Computed values

Q: What does r2SCAN+rVV10 give for tetragonal Hf3Te2(001) on cubic PbSe(110)?
A: The shortest distance across the interface is 3.47 Å.

Task: estimate the PBE0 result for a H interstitial defect neighboring a H interstitial defect (H(i)–H(i)) in rutile stannic oxide.
Answer: binding energy for H(i)⁺ + H(i)⁺ -> (H(i)–H(i))²⁺ (positive if bound) -0.31 eV

Task: estimate the DFT-r2SCAN result for Pt4Si [I4/m, #87].
Answer: Pt 5d orbital occupancy per atom 9.0, occupied Pt 5d band centre relative to EF -3.45 eV, Si 3p orbital occupancy per atom 2.7 and occupied Si 3p band centre relative to EF -5.93 eV

Q: What does r2SCAN+rVV10 give for perovskite GdGaO3(100) on cubic CdSe(110)?
A: The ideal work of separation (W_sep) is 0.600 J m-2, the shortest distance across the interface is 2.22 Å and the interfacial dipole is -0.720 eV.